- Al11Ga9Zn4 (Cmmm): r2SCAN enthalpy of formation 0.11 eV/atom
- TiGeAs (P4/nmm): r2SCAN enthalpy of formation -0.58 eV/atom
- PbGe10C3 (Imm2): PBEsol enthalpy of formation 0.67 eV/atom
- Ba2CrPaS6 (P21/c): r2SCAN enthalpy of formation -1.94 eV/atom
- GaRhHf (Pnma): SevenNet-l3i5 (machine-learned potential) enthalpy of formation -0.80 eV/atom
- UCeRb2Te4 (P2/m): r2SCAN+rVV10 enthalpy of formation -1.45 eV/atom
- rock-salt AgF (Fm-3m): HSE06 enthalpy of formation -1.06 eV/atom [experimental value: formation enthalpy = -48.5 kcal/mol (NaCl type, 298 K)]
- Mg2PdF6 (P42/mnm): r2SCAN enthalpy of formation -3.01 eV/atom
- Ir4La3Ge4 (Immm): r2SCAN enthalpy of formation -0.92 eV/atom
- FeZnLa2O6 (C2/m): r2SCAN enthalpy of formation -2.68 eV/atom
- InCuAgSc (F-43m): PET-OMat-S (machine-learned potential) enthalpy of formation -0.29 eV/atom
- V2CrS6 (P2/c): r2SCAN+rVV10 enthalpy of formation -0.94 eV/atom
- Pt2NiZr (I4/mmm): r2SCAN enthalpy of formation -0.87 eV/atom
- Ru6MnV5 (Cmmm): r2SCAN enthalpy of formation -0.32 eV/atom
- Au2Ba2Sb (C2/m): r2SCAN+rVV10 enthalpy of formation -0.89 eV/atom
- ScNaSSe (R3m): optB88-vdW enthalpy of formation -1.93 eV/atom